Computed values

RbLiLu2S4 (R-3m) by r2SCAN -> electronic permittivity by r2SCAN 4.98